Simulation summary

CuS (copper(II) sulphide) [Cm]; PBEsol; line resistivity at 8 nm linewidth and 300 K (square cross-section): 31.0 uOhm cm
HfLiPS [P4/nmm]; r2SCAN+rVV10; ρ_calc: 5.59 g/cm³; energy relative to competing phases: 178 meV per atom; cohesive energy: 5.05 eV/atom; electronic DOS g(EF): 0.08 per eV per atom
GaCsH4 [Pnma]; r2SCAN; ρ_calc: 2.96 g/cm³; energy relative to competing phases: -35 meV per atom; cohesive energy: 2.42 eV/atom
ZrRbSF3 [Pmma]; r2SCAN+rVV10; formation enthalpy: -3.20 eV/atom